Calculated properties

formula; symmetry; functional; remark; result
Ba3PtCrO6; C2/c; PBE+U; -; "cell volume V 711.9 Å³; number of atoms in the cell 44"
YSnVS5; P21/m; r2SCAN+rVV10; -; unit cell volume (Z = 6) 988.8 Å³
CuCo; P6̄m2, hexagonal; CHGNet 0.3.0 (machine-learned potential); -; "cell volume V (2 atoms) 22.79 Å³; volume per atom 11.39 Å³"
MoSi; P4/nmm, tetragonal; r²SCAN; -; volume of the unit cell (4 atoms) 55.68 Å³
fluorite-type LaH₂; -; HSE; -; "unit cell volume (Z = 4) 180.5 Å³; volume per atom 15.04 Å³"
LaBiO₃; R3c, rhombohedral; vdW-DF-C09; -; "cell volume V (hexagonal axes) 504.6 Å³; number of atoms in the cell 30; volume per atom 16.82 Å³"
Co₂ScBSi; I4mm, tetragonal; SevenNet-l3i5 (machine-learned potential); -; unit cell volume (Z = 2) 117.9 Å³
MoMg₂O₅; C2/m, monoclinic; r²SCAN; -; conventional cell volume (32 atoms) 448.0 Å³
CdRh2Sn; Fm-3m; PET-OMAD-S (machine-learned potential); -; "volume of the unit cell 256.4 Å³; number of atoms in the cell 16; volume per atom 16.02 Å³"
Be2GeSiAs4; P1; PET-OMAD-S (machine-learned potential); -; conventional cell volume (16 atoms) 307.4 Å³
Rb₃TeO₃F₃; R3, rhombohedral; r2SCAN+D4; -; "unit cell volume (hexagonal axes) 565.5 Å³; number of atoms in the cell 30"
Bi₂S; P3̄m1, trigonal; r2SCAN+D4; -; unit cell volume (9 atoms) 271.8 Å³
RuNi₂Ta; I4/mmm, tetragonal; r²SCAN; -; "cell volume 103.7 Å³; number of formula units Z 2"
PaO(IO4); Pna21; r²SCAN; -; "unit cell volume (Z = 4) 385.0 Å³; volume per atom 13.75 Å³"
Al₄GeP₃; P4̄m2, tetragonal; GGA-PBEsol; -; unit cell volume (8 atoms) 169.7 Å³
Li2HfZn3; P4/mmm; mBEEF; doubtful: the cell isn't fully relaxed; "unit cell volume (Z = 1) 91.98 Å³; volume per atom 15.33 Å³"